Computed values

formula & space group & system & functional & result \\
\hline
chalcopyrite As$_{2}$GeZn & - & pressure: 2 GPa & r2SCAN & min. optical phonon freq. at Γ (imag. as negative) 72.31 1/cm \\
AgAlS$_{4}$Si & I$\bar{4}$ & - & r²SCAN+D4 & min. optical phonon freq. at Γ (imag. as negative) 65.53 1/cm; average high-frequency dielectric constant 5.008; orientationally averaged refractive index in the long-wavelength limit 2.238; n$_{e}$ − n$_{o}$ -0.015 \\
Ti8SiC3 & R-3m & - & PET-OMat-S (machine-learned potential) & min. optical phonon freq. at Γ (imag. as negative) 142.6 1/cm \\
C$_{2}$Si$_{2}$TaTi$_{3}$ & Pmm2 & - & SevenNet-l3i5 (machine-learned potential) & min. optical phonon freq. at Γ (imag. as negative) 70.31 1/cm \\